Calculated properties

* TiCoPd2 [P4/mmm]: DFT-r2SCAN quadrupole coupling size (Co) 11.8 MHz, highest NQR line (Co) 2.53 MHz, field gradient Vzz (Pd) -4.95 ×10²¹ V/m², field gradient's asymmetry (Pd) 0.38, quadrupole coupling size (Pd) 79.1 MHz, highest NQR line (Pd) 23.1 MHz
* MgHf₂Zn₂ [P4/mbm, #127]: DFT-r2SCAN quadrupole coupling size (Hf) 1645 MHz, highest NQR line (Hf) 352 MHz, field gradient Vzz (Zn) -2.18 ×10²¹ V/m², field gradient's asymmetry (Zn) 0.10, quadrupole coupling size (Zn) 6.42 MHz, highest NQR line (Zn) 1.92 MHz